Calculated properties

Cs4SrH6 in R-3c was studied in r2SCAN+rVV10, where its electron effective mass for density of states calculations equals 3.9 m₀, its effective density of states in the conduction band at 300 K equals 1.9e+20 cm^-3, its gap to the next-higher conduction band equals 0.10 eV, its mh equals 1.7 m₀, its DOS effective mass m*_DOS (holes) equals 2.1 m₀ and its Nv at 300 K equals 7.5e+19 cm^-3. Ba₂YF₇ in P2₁/c was studied in r2SCAN meta-GGA, where its electron effective mass for density of states calculations equals 0.64 m₀, its effective density of states in the conduction band at 300 K equals 1.3e+19 cm^-3, its gap to the next-higher conduction band equals 0.37 eV, its DOS effective mass m*_DOS (holes) equals 19 m₀, its Nv at 300 K equals 2.1e+21 cm^-3 and its energy offset between the first and second valence bands equals 0.00 eV.